First-principles data

RuNi intermetallic (P4/mmm) by DFT (PBEsol) => unit-cell volume (2 atoms) 23.83 Å³
Nb6WSi (Pm-3) by DFT (r2SCAN) => unit-cell volume (8 atoms) 137.2 Å³
yttrium scandium phosphide (YScP) (I4/mmm) by hybrid DFT (HSE06) => unit-cell volume (12 atoms) 250.4 Å³
Ag2Pb3 (P-3m1) by PET-OMat-S (machine-learned potential) => unit-cell volume (5 atoms) 138.2 Å³
strontium cobalt oxide (Sr2CoO4) (I4/mmm) by DFT (r2SCAN) => unit-cell volume (Z = 2) 178.6 Å³, volume per atom 12.76 Å³
platinum telluride (PtTe2) (Pa-3) by DFT (PBE) => unit-cell volume 299.0 Å³, number of atoms in the cell 12, volume per atom 24.91 Å³
titanium copper telluride (Ti6CuTe2) (P-62m) by r2SCAN+SOC => unit-cell volume 158.5 Å³, number of formula units Z 1
CuAlTe2 (I-42d) by RPBE => unit-cell volume (16 atoms) 464.8 Å³
ordered Hf0.75Zr0.25N (Pm-3m) by DFT (r2SCAN) => unit-cell volume (8 atoms) 93.28 Å³, volume per atom 11.66 Å³
tantalum nickel silicide (TaNiSi2) (Cmcm) by hybrid DFT (HSE06) => unit-cell volume 216.7 Å³, number of formula units Z 4
hafnium molybdenum carbide (Hf3MoC4) (Pm-3m) by DFT-LDA => unit-cell volume 90.56 Å³, number of atoms in the cell 8
CsPt5GaPb2 (P4/mmm) by r2SCAN+rVV10 => unit-cell volume (9 atoms) 203.5 Å³
molybdenum germanide (Mo5Ge3) (I4/mcm) by PET-OMAD-S (machine-learned potential) => unit-cell volume (32 atoms) 472.6 Å³
lithium tantalum oxide (LiTaO2) (P63/mmc) by r2SCANh => unit-cell volume 75.36 Å³, number of atoms in the cell 8
La2O2Te (I4/mmm) by DFT (PBE) => unit-cell volume 226.2 Å³, number of formula units Z 2, volume per atom 22.62 Å³
CuAu2Hg2 (Cmmm) by DFT (r2SCAN) => unit-cell volume (Z = 2) 186.1 Å³, volume per atom 18.61 Å³